Simulation summary

- Fe2TiSb (Fm-3m): PBE net magnetic moment 0.00 μB per formula unit